Computed values

## CrGa2Al8 [C2/m]
r2SCAN meta-GGA results
EFG tensor eigenvalue Vzz for Cr: -1.03 ×10²¹ V/m²
ηQ(Cr): 0.08
Cr quadrupolar coupling constant CQ (absolute value): 3.72 MHz
highest-frequency Cr NQR line: 1.86 MHz
EFG tensor eigenvalue Vzz for Ga: -1.48 ×10²¹ V/m²
ηQ(Ga): 0.17

## CrB-type YGe [Cmcm]
r2SCAN meta-GGA results
EFG tensor eigenvalue Vzz for Y: 1.62 ×10²¹ V/m²
ηQ(Y): 0.93
EFG tensor eigenvalue Vzz for Ge: -9.94 ×10²¹ V/m²
ηQ(Ge): 0.10
Ge quadrupolar coupling constant CQ (absolute value): 47.1 MHz
highest-frequency Ge NQR line: 7.84 MHz

## lanthanum oxide hydroxide [#11]
r2SCAN meta-GGA results
EFG tensor eigenvalue Vzz for La: -2.48 ×10²¹ V/m²
ηQ(La): 0.25
La quadrupolar coupling constant CQ (absolute value): 12.4 MHz
highest-frequency La NQR line: 2.64 MHz
EFG tensor eigenvalue Vzz for H: 4.57 ×10²¹ V/m²
ηQ(H): 0.00

## Fe4 Nb1 Sc1 [#216]
r2SCAN meta-GGA results
EFG tensor eigenvalue Vzz for Sc: 0.00 ×10²¹ V/m²
EFG tensor eigenvalue Vzz for Nb: 0.00 ×10²¹ V/m²
EFG tensor eigenvalue Vzz for Fe: -6.09 ×10²¹ V/m²
ηQ(Fe): 0.00

## Mg2Pt4Ga3 [Cmce]
r2SCAN meta-GGA results
EFG tensor eigenvalue Vzz for Mg: -0.99 ×10²¹ V/m²
ηQ(Mg): 0.82
Mg quadrupolar coupling constant CQ (absolute value): 4.76 MHz
highest-frequency Mg NQR line: 1.30 MHz

## Eu1 Mo2 O8 Tl1 [#126]
r2SCAN meta-GGA results
EFG tensor eigenvalue Vzz for O: -2.46 ×10²¹ V/m²
ηQ(O): 0.82
O quadrupolar coupling constant CQ (absolute value): 1.52 MHz
highest-frequency O NQR line: 0.415 MHz

## Ba6N3Br2Cl [C2/m]
r²SCAN+rVV10 results
EFG tensor eigenvalue Vzz for Br: 3.98 ×10²¹ V/m²
ηQ(Br): 0.04
Br quadrupolar coupling constant CQ (absolute value): 29.7 MHz
highest-frequency Br NQR line: 14.8 MHz
EFG tensor eigenvalue Vzz for Cl: 1.98 ×10²¹ V/m²
ηQ(Cl): 0.07

## C12H32Br2NiO4S6 [P-1]
r²SCAN+rVV10 results
EFG tensor eigenvalue Vzz for Ni: -1.78 ×10²¹ V/m²
ηQ(Ni): 0.79
Ni quadrupolar coupling constant CQ (absolute value): 6.97 MHz
highest-frequency Ni NQR line: 3.83 MHz
EFG tensor eigenvalue Vzz for Br: -4.62 ×10²¹ V/m²
ηQ(Br): 0.65